DFT results

According to r²SCAN+U, Ge3MoF9 (space group Cc) has a magnetization M of 0.2 μB/atom.